Computed values

In2AlAs3 [C2221], (110) surface, 11.3 Å film | HSE06 | calculated smallest direct gap 1.534 eV
K₂Ag [P6/mmm] | r2SCAN | states at the Fermi level per eV per atom of its element (Ag 4d) 0.008
PdPt₁₂Cu₃ [P4/mmm] | r2SCAN | nearest neighbours (Pt–Cu) 2.72 Å | nearest neighbours (Pt–Pt) 2.72 Å | nearest neighbours (Pd–Pt) 2.74 Å
Na₂Er₂HfS₆ [C2/m] | HSE06 (remark: 4f levels left out) | calculated band gap 2.89 eV
BaPd5Sb2 [Immm] | r2SCAN | states at the Fermi level 0.47 per eV per atom
Y6Ge2AsTe3 [C2/m] | r2SCAN+rVV10 | states at Fermi level with spin-orbit coupling 0.20 per eV per atom
Ca₂LaRuC₄ [C2/m] | r2SCAN | absorption of a small sphere in water (400 to 700 nm) 16 μm²/μm³ | absorption of a small sphere in water (700 to 1350 nm) 7.2 μm²/μm³
CuPtS₂ [Pmna] | r2SCAN | elastic constant (C44) 58.4 GPa | elastic constant (C55) 14.6 GPa | elastic constant (C66) 11.4 GPa
Sr4CaO5 [I4/m], (110) surface, ending in SrO over CaO, from the bulk band edges | r2SCAN | surface ionization energy 3.92 eV
SrPb₂CdF₈ [Pmmm] | HSE06 | calculated band gap 5.08 eV
CaP (calcium monophosphide) [P6̄2m], valence-band holes | r2SCAN with spin–orbit coupling (remark: The undoped crystal's own electrons and holes change the coefficient by 10 μV/K or more up to 10¹⁸ per cm³ at 600 K and up to 10¹⁹ at 900 K, and the second set's often at heavier doping and lower temperature too. Those values, of which some even have their sign reversed, hang on the gap, and on giving electrons and holes the same relaxation time. r2SCAN usually makes a gap too narrow. HSE06 gives these bands a gap of 0.97 eV) | Seebeck coefficient at 300 K (doping 1e+18 per cm³) 458 μV/K | Seebeck coefficient at 300 K (doping 1e+19 per cm³) 267 μV/K | Seebeck coefficient at 300 K (doping 1e+20 per cm³) 109 μV/K | Seebeck coefficient at 300 K (doping 1e+21 per cm³) 29 μV/K
BiMg2O2(PO4) [Cmcm], (221) surface, ending in O over O | r2SCAN | filled surface states above valence top 0.63 eV | empty surface states below conduction bottom 0.15 eV | tensile surface stress averaged over directions 1.0 N/m
(1 0 0)-oriented Ca₂Zn₃ surface [P4/mbm], 7.0-Å-thick slab | PBEsol (remark: doubtful) | density of states within about 0.2 eV of the Fermi level 0.709 states/eV per atom
Al2Ti3Si2O13 [P312] | r2SCAN | electronic permittivity by r2SCAN 4.02
rhombohedral GeSb₂Te₄(0001) grown on orthorhombic Cu₂CdSiS₄(010) | r2SCAN+rVV10 | work of separation 0.277 J/m² | shortest distance across 3.50 Å | interface dipole -0.0163 eV
CaLu₂O₄ [Cmcm] | r2SCAN | electron effective mass 0.71 m_e
Cs₂GaCl₅ [I4mm] | PBEsol | formation energy -1.68 eV/atom
TiTa₃Nb₃ [P2₁/m] | r2SCAN | volume 17.9 Å³/atom
Pb2MnSnBr8 [P2/m] | r2SCAN+U+rVV10 | formation energy -0.99 eV/atom
YVFe₁₁ [Imm2] | r2SCAN | states at the Fermi level 0.43 per eV per atom
Na₂Mn₂TiS₆ [C2/m] | r2SCAN | hole mass (along b) 1.9 m_e | hole mass (at 8° from a) 2.2 m_e | hole mass (at 8° from the normal to the ab plane) 15 m_e
MnPuI₆ [P3̄1m] | r2SCAN+U+rVV10 | field gradient Vzz (Mn) -0.57 ×10²¹ V/m² | field gradient's asymmetry (Mn) 0.00 | quadrupole coupling size (Mn) 4.55 MHz | highest NQR line (Mn) 1.37 MHz | field gradient Vzz (I) -23.9 ×10²¹ V/m² | field gradient's asymmetry (I) 0.98
NaBaB₅O₉ [P2₁/c] | r2SCAN | energy above hull 0.0 meV/atom | cohesive energy 6.45 eV/atom | density 3.18 g/cm³ [lab value: density = 3.232 g/cm³ (calculated from X-ray cell, X-ray diffraction)]
CaMgTe2 [R-3m], holes | HSE06 with spin–orbit coupling | Seebeck coefficient at 300 K (doping 1e+18 per cm³) 443 μV/K | Seebeck coefficient at 300 K (doping 1e+19 per cm³) 258 μV/K | Seebeck coefficient at 300 K (doping 1e+20 per cm³) 116 μV/K | Seebeck coefficient at 300 K (doping 1e+21 per cm³) 30 μV/K
ZrCoSi [Pnma], biaxially strained by -1.2% in the (010) plane | optPBE-vdW | density of states within about 0.4 eV of the Fermi level 0.744 states/eV per atom | energy relative to the unstrained cell 3.918 meV/atom | mean in-plane stress, positive in tension -3.466 GPa
Rb₂P₂SO₅ [Imm2] | LDA | calculated band gap 3.77 eV
Ca₃Cu₂O₄Br₂ [I4/mmm], evaluated at temperature T = 600 K | r2SCAN+rVV10 | frequency below which heat is carried (50%) 103 cm-1 | frequency below which heat is carried (90%) 415 cm-1
CuFeSc₂O₅ [P6̄m2] | r2SCAN | bulk modulus 174 GPa
ScAl₇N₈ [Cm], N interstitial | HSE06 | transition level above valence band (-1/-3) 4.75 eV | transition level below conduction band (-1/-3) 0.63 eV
Cd₃AlGa₂Bi₃Te₃ [Cm], Cm site ordering, fraction of unlike pairs = 67% | r2SCAN+D4 | volume 33.2 Å³/atom
BaFeP₂O₇ [P2₁/c] | HSE06 | calculated band gap 4.24 eV
NaCdBi [P6₃mc] | r2SCAN+rVV10 | colour CIELAB (L*) 77 | colour CIELAB (a*) 0.00 | colour CIELAB (b*) -4 | colour CIELAB (C*) 5